Crystal	Space group	Functional	Result
tetragonal GeS2	P42/nmc	PBEsol on HSE06 bands+SOC	mean mobility of electrons over crystal directions at 300 K 295.4 cm2/V·s; basal-plane electron mobility at 300 K 287.2 cm2/V·s; electron mobility parallel to c at 300 K 311.9 cm2/V·s; Tr(μh)/3 at T = 300 K 10.29 cm2/V·s; μh in the basal plane at 300 K 15.38 cm2/V·s; hole mobility along the c axis at 300 K 0.105 cm2/V·s
cubic Ge3P4	P-43m	PBEsol on HSE06 bands+SOC	mean mobility of electrons over crystal directions at 300 K 625.9 cm2/V·s; Tr(μh)/3 at T = 300 K 105.4 cm2/V·s